Simulation summary

CuNa₂As (#63) by optB88-vdW => unit cell volume 339.2 Å³, number of formula units Z 4
Ga₂AgAu (#225) by DFT-PBE => volume of the conventional unit cell (16 atoms) 290.2 Å³, volume per atom 18.14 Å³
Co₂DyGe₂ (#139) by DFT-r2SCAN => volume of the unit cell 156.9 Å³, number of atoms in the cell 10
Zn₈MgP₂Se₆ (#44) by r²SCAN+rVV10 => unit-cell volume 729.6 Å³, number of atoms in the cell 34
Hf₄InN₃ (#194) by DFT-r2SCAN => cell volume V (16 atoms) 226.1 Å³, volume per atom 14.13 Å³
HgCu₂SiSeS₃ (#8) by r²SCAN+rVV10 => unit cell volume (Z = 2) 315.5 Å³
In2NBi (P4/nmm) by DFT-r2SCAN => volume of the unit cell (Z = 2) 175.6 Å³
NiAs-type PtSn (P63/mmc) by MACE-MPA-0 (machine-learned potential) => conventional cell volume 83.72 Å³, number of formula units Z 2, volume per atom 20.93 Å³